1. Ta4Zn3 (P6/mmm): DFT (r2SCAN) shear modulus 121 GPa, Young's modulus 298 GPa, Poisson ratio 0.24, density 13.7 g/cm³, hydrostatic bulk modulus 188 GPa, universal anisotropy index 0.18
2. monoclinic Ga6 Nb1 Sc5 (C2/m): DFT (r2SCAN) volume 18 Å³ per atom
3. LaZnIn2 (Cmcm): DFT (r2SCAN) energy of formation -0.5 eV per atom
4. trigonal Ag1 P2 Se6 Tm1 (P-31c): hybrid DFT (HSE06) (remark: 4f levels left out) computed layer band gap 2.67 eV